{"formula": "CaFS2Sn", "sg": "P4/nmm", "xc": "HSE", "calculated band gap including spin-orbit coupling [eV]": 0.00}
{"formula": "I6MnV", "sg": "C2/m", "xc": "r2SCAN+U+rVV10", "calculated band gap including spin-orbit coupling [eV]": 0.00}
{"formula": "Bi4Ca12N3P", "sg": "Im-3m", "xc": "HSE", "calculated band gap including spin-orbit coupling [eV]": 0.52}
{"formula": "Au3Sb4Sr2Zn", "sg": "P-4m2", "xc": "r2SCAN+rVV10", "calculated band gap including spin-orbit coupling [eV]": 0.00}
{"formula": "IMg12SbTe10", "sg": "P-42m", "xc": "HSE", "calculated band gap including spin-orbit coupling [eV]": 2.66}
{"formula": "Cu2GaPtSc4", "sg": "R-3m", "xc": "r²SCAN", "calculated band gap including spin-orbit coupling [eV]": 0.00}
{"formula": "AgAlSe0.75S1.25", "sg": "I-42d", "case": "random solid solution", "xc": "HSE", "calculated band gap including spin-orbit coupling [eV]": 2.70, "calculated band-gap bowing [eV]": 0.52}
{"formula": "AuBaBi2Ir", "sg": "P2_1/m", "xc": "HSE", "calculated band gap including spin-orbit coupling [eV]": 0.00}
{"formula": "Sr2PdPtSn4", "sg": "Amm2", "xc": "r²SCAN", "calculated band gap including spin-orbit coupling [eV]": 0.00}
{"formula": "Cs2ScTe3", "sg": "Cmcm", "xc": "HSE", "calculated band gap including spin-orbit coupling [eV]": 0.00}
{"formula": "Sn2SrTe4", "sg": "Cmcm", "xc": "r2SCAN+rVV10", "calculated band gap including spin-orbit coupling [eV]": 0.00}
{"formula": "IrLaRuSi2", "sg": "I-4m2", "xc": "r²SCAN", "calculated band gap including spin-orbit coupling [eV]": 0.00}
{"formula": "Bi2SbSe3", "sg": "P-3m1", "xc": "HSE", "calculated band gap including spin-orbit coupling [eV]": 0.00}
{"formula": "NSnSr2Zn", "sg": "P2_1/m", "xc": "r2SCAN+rVV10", "calculated band gap including spin-orbit coupling [eV]": 0.00}
{"formula": "Yb2PtGe6", "sg": "Amm2", "xc": "r²SCAN", "calculated band gap including spin-orbit coupling [eV]": 0.00}
{"formula": "C2SU2", "sg": "C2/c", "xc": "r²SCAN", "calculated band gap including spin-orbit coupling [eV]": 0.00}
{"formula": "CuMg8Pt2", "sg": "C2/m", "xc": "r²SCAN", "calculated band gap including spin-orbit coupling [eV]": 0.00}
{"formula": "Nb5Se8Sn", "sg": "C2/m", "xc": "r²SCAN", "calculated band gap including spin-orbit coupling [eV]": 0.00}
{"formula": "Bi6In5", "sg": "Immm", "xc": "r2SCAN+rVV10", "calculated band gap including spin-orbit coupling [eV]": 0.00}
{"formula": "Hf3Ni2Si4", "sg": "C2/m", "xc": "r²SCAN", "calculated band gap including spin-orbit coupling [eV]": 0.00}
{"formula": "Na4Y3BiS8", "sg": "R-3m", "xc": "r²SCAN", "calculated band gap including spin-orbit coupling [eV]": 2.46}
{"formula": "RhRuSb6", "sg": "C2/m", "xc": "r2SCAN+rVV10", "calculated band gap including spin-orbit coupling [eV]": 0.00}
{"formula": "BiAs3", "sg": "Pmm2", "xc": "HSE", "calculated band gap including spin-orbit coupling [eV]": 0.00}
{"formula": "F12Hg3Rb5", "sg": "P-62m", "xc": "r²SCAN", "calculated band gap including spin-orbit coupling [eV]": 0.00}
{"formula": "Au3NSr6", "sg": "P2_1/c", "xc": "HSE", "calculated band gap including spin-orbit coupling [eV]": 0.00}
{"formula": "Ba8PdAu2P", "sg": "P2/m", "xc": "r²SCAN", "calculated band gap including spin-orbit coupling [eV]": 0.00}
{"formula": "AuNi6Y12", "sg": "Im-3", "xc": "r²SCAN", "calculated band gap including spin-orbit coupling [eV]": 0.00}
{"formula": "GePdTe4", "sg": "Cmc2_1", "xc": "r2SCAN+rVV10", "calculated band gap including spin-orbit coupling [eV]": 0.00}
{"formula": "EuMg5Sb4", "sg": "P-3m1", "xc": "r2SCAN+rVV10", "calculated band gap including spin-orbit coupling [eV]": 0.00}
{"formula": "Ir2MgO6", "sg": "P321", "xc": "r²SCAN", "calculated band gap including spin-orbit coupling [eV]": 0.00}
{"formula": "NaYbP2S6", "sg": "P-1", "xc": "r2SCAN+rVV10", "calculated band gap including spin-orbit coupling [eV]": 0.00}
{"formula": "Cu4SnGe", "sg": "Cmcm", "xc": "r²SCAN", "calculated band gap including spin-orbit coupling [eV]": 0.00}